DFT results

## MgPdCuGe (F-43m)
r2SCAN meta-GGA results
optical absorption per unit volume of a small spherical particle in water between 400 and 700 nm: 14 μm²/μm³
optical absorption per unit volume of a small spherical particle in water between 700 and 1350 nm: 11 μm²/μm³

## V$_{4}$MoMn$_{5}$ (P4/mmm)
r2SCAN meta-GGA results
optical absorption per unit volume of a small spherical particle in water between 400 and 700 nm: 9.7 μm²/μm³
optical absorption per unit volume of a small spherical particle in water between 700 and 1350 nm: 5.7 μm²/μm³